At the LAK level, CoSn2 (Fm-3m) shows a conventional cell volume (12 atoms) of 242.0 Å³ and a volume per atom of 20.17 Å³.
According to SG4, Ta5Ru (Cmmm) has a conventional cell volume of 202.6 Å³, a number of atoms in the cell of 12 and a volume per atom of 16.88 Å³.
According to r²SCAN, stannite Cu2ZnSiS4 (I-42m) has a conventional cell volume (16 atoms) of 286.2 Å³ and a volume per atom of 17.89 Å³.
According to PBEsol, Sr3ZnIn (Cmcm) has a conventional cell volume (Z = 4) of 689.0 Å³ and a volume per atom of 34.45 Å³.